Simulation summary

compound & symmetry & case & theory & remark & result & observed \\
\hline
I-42d CuAlTe2(110) on I-42d CdSnP2(110) & - & - & r2SCAN+rVV10 with dielectric-dependent hybrid r2SCAN band edges & not checked against measurements & VBO (film relative to the substrate) 0.31 eV; CBO (film relative to the substrate) 1.26 eV & - \\
glassy Si23As17Te60 (at.%) & - & - & r2SCAN+rVV10 & a learned potential made the glass & specific mass 4.67 g/cm3 & - \\
ordered LaSe0.2S0.8 & Immm, No. 71 & - & r2SCAN+rVV10 & - & ε″ (interband, 0.5 eV) 11; ε″ (interband, 0.75 eV) 5.8; ε″ (interband, 1 eV) 3.3; ε″ (interband, 1.25 eV) 2.2; ε″ (interband, 1.5 eV) 1.9; ε″ (interband, 2 eV) 1.6 & - \\
Ba5Rh & Pmma, No. 51 & - & r2SCAN meta-GGA & - & average Bader charge of Ba 0.40 e; average Bader charge of Rh -1.99 e & - \\
Zn4S3Se & Cm & - & DFT-LDA & - & calculated smallest direct gap 2.017 eV & - \\
cubic double perovskite strontium magnesium tungstate & - & (110) surface, top layer 2 O, then Sr2MgWO2 & r2SCAN meta-GGA & - & γ_surf 1.26 J m⁻² & - \\
Ti10Ga3Sb3 & P-62m, No. 189 & - & r2SCAN meta-GGA & - & Sb 5s orbital occupancy per atom 1.5; EF-referenced center of mass of the occupied Sb 5s partial DOS -10.63 eV; Sb 5p orbital occupancy per atom 3.7; EF-referenced center of mass of the occupied Sb 5p partial DOS -3.99 eV & - \\
IrSe2F & C2/m & at 600 K & r2SCAN meta-GGA & - & third- to second-order force ratio F3/F2 in percent at classical thermal displacements 21; four-phonon percentage of the total scattering rate of heat-carrying phonons 8; Wigner coherence term as a percentage of total κL 1 & - \\
cinnabar (HgS) & P3221 & +3% shear strain between [1-100] and [11-20] & QSGW & - & calculated smallest direct gap 3.090 eV & unstrained HgS (P3121): band gap 2.0 eV (red form) \\
GdNi2O4 & C2/c, No. 15 & - & r2SCAN+U & - & hole effective mass along the b axis 6.5 m_0; valence-band hole effective mass at an angle of 3° to the reciprocal axis c* 8.6 m_0; hole mass 3° off the a-axis 18 m_0 & - \\
rhenium dinitride (ReN2) & P21/c, No. 14 & - & r2SCAN meta-GGA & - & ε″ (interband, 3 eV) 16; ε″ (interband, 5 eV) 14 & - \\
ZnIn4P4S & R3m, No. 160 & electrons as charge carriers & r2SCAN + spin-orbit coupling & - & thermoelectric power at 900 K and a carrier density of 1e+18 cm⁻³ -364 μV K⁻¹; thermoelectric power at 900 K and a carrier density of 1e+19 cm⁻³ -183 μV K⁻¹; thermoelectric power at 900 K and a carrier density of 1e+20 cm⁻³ -74 μV K⁻¹ & - \\
AlTiS3 & R3m, No. 160 & - & r2SCAN+rVV10 & the magnetic order is undecided & net spin moment 0.06 μB per atom & - \\
Cs3PaPu2Se6 & C2/m, No. 12 & - & r2SCAN+rVV10 & - & magnitude of ms(Pa) with SOC 1.00 μ_B; magnitude of ms(Pu) with SOC 4.91 μ_B; total ms (with SOC) 11.63 μB per formula unit & - \\
Sr2MgZn3Ge4 & P-4m2 & - & r2SCAN meta-GGA & - & Zn 3d orbital occupancy per atom 10; EF-referenced center of mass of the occupied Zn 3d partial DOS -7.66 eV; Ge 4s orbital occupancy per atom 1.7; EF-referenced center of mass of the occupied Ge 4s partial DOS -8.43 eV; Ge 4p orbital occupancy per atom 3.8; EF-referenced center of mass of the occupied Ge 4p partial DOS -2.60 eV & - \\
Na2Te(110)/tetragonal BaTiO3(110) & - & - & r2SCAN+rVV10 with HSE06 band edges & - & VBO (film relative to the substrate) 1.89 eV; CBO (film relative to the substrate) 1.33 eV & - \\
ordered Hf0.5Ti0.5AgGe2 & P4mm, No. 99 & - & r2SCAN meta-GGA & - & unscreened Drude plasma frequency ħω_p 4.01 eV; minimum principal-axis bare plasma energy ħω_p,min 3.42 eV; energy of the lowest-lying plasmon 16.59 eV; −ε1/ε2 at 633 nm 0.11; solar absorptance at zero transmittance 39 %; daylight transmittance of a 10 nm film 19 % & - \\
LiAgAsCl6 & C2, No. 5 & - & SevenNet-l3i5 (machine-learned potential) & - & enthalpy of formation -0.86 eV atom⁻¹ & - \\
Cd4Ta3SbO14 & R-3m, No. 166 & - & r2SCAN meta-GGA & - & bulk modulus K 176 GPa & - \\
Ba2In7Sn & P-4m2, No. 115 & - & r2SCAN meta-GGA & - & density of states at the Fermi level 0.27 per eV per atom & - \\
CaPd2Al3 & P6/mmm & - & r2SCAN meta-GGA & - & density of states at the Fermi level 0.34 per eV per atom & - \\
GeVF8 & Pmna, No. 53 & temperature: 300 & Boltzmann equation in r2SCAN+U+rVV10 & - & mean relative phonon linewidth at room temperature (dispersion-corrected r2SCAN+U) 3.1 %; relative contribution of phonon coherences to the lattice thermal conductivity at room temperature (BTE, r2SCAN+U) 9.99 % & - \\
SrAgFe2Cl8 & C2/m & - & r2SCAN+U+rVV10 & - & separation of the two highest valence bands in the VBM spin channel 0.32 eV & - \\
WAlB4 & Immm, No. 71 & - & r2SCAN meta-GGA & - & bulk modulus K 266 GPa & - \\